First-principles data

At the PBE level, Hf3NbO8 in P4/mmm shows a conventional cell volume of 129.2 Å³ and a number of formula units Z of 1.

At the r²SCAN level, monoclinic As2MgSb2Si2Zn in #5 shows a conventional cell volume of 408.0 Å³ and a number of formula units Z of 2.

According to MACE-MPA-0 (machine-learned potential), GaAl3Sb4 in I212121 has a conventional cell volume of 955.9 Å³ and a number of formula units Z of 4.

At the r2SCAN+U level, Sr3Cr2Si3O12 in Ia-3d shows a conventional cell volume (Z = 8) of 1866 Å³ and a volume per atom of 11.66 Å³.

According to LDA, tetragonal B2Co2La in #139 has a conventional cell volume (10 atoms) of 125.4 Å³.

At the HSE06 level, Zn2SnO4 in Cmmm shows a conventional cell volume (Z = 2) of 165.2 Å³.

According to PBEsol, tetragonal AlCoIrMn in #93 has a conventional cell volume of 199.0 Å³ and a number of formula units Z of 4.

According to r2SCAN+rVV10, cubic CdHg3Te4 in #215 has a conventional cell volume of 277.8 Å³ and a number of atoms in the cell of 8.

At the r²SCAN level, CaSnO3 in R3c shows a conventional cell volume (hexagonal axes) of 379.2 Å³, a number of atoms in the cell of 30 and a volume per atom of 12.64 Å³.

According to HSE06, orthorhombic GeO5Sb2 in #36 has a conventional cell volume of 472.6 Å³ and a number of atoms in the cell of 32.

At the r²SCAN level, cubic AlCa3 in #221 shows a conventional cell volume (4 atoms) of 127.7 Å³ and a volume per atom of 31.93 Å³.

According to r²SCAN, tetragonal SeSiY2 in #141 has a conventional cell volume (16 atoms) of 395.3 Å³.

According to r²SCAN, cubic Al4LaTb in #216 has a conventional cell volume of 511.0 Å³ and a number of atoms in the cell of 24.

According to LDA, ZnO in F-43m has a conventional cell volume (8 atoms) of 89.68 Å³ and a volume per atom of 11.21 Å³.

According to r²SCAN, monoclinic Ag3AlGaZn in #11 has a conventional cell volume of 196.0 Å³ and a number of atoms in the cell of 12.

At the r²SCAN level, hexagonal GdLaPb in #194 shows a conventional cell volume of 191.8 Å³, a number of atoms in the cell of 6 and a volume per atom of 31.96 Å³.